β-(AlxGa1−x)2O3 (x = 0.625)/β-AlGaO3 interface on β-AlGaO3(001) by a dielectric-dependent hybrid+SOC (remark: this method failed a lab check: barrier for holes) → valence band lineup (β-Al1.25Ga0.75O3 measured from β-AlGaO3) -0.082 eV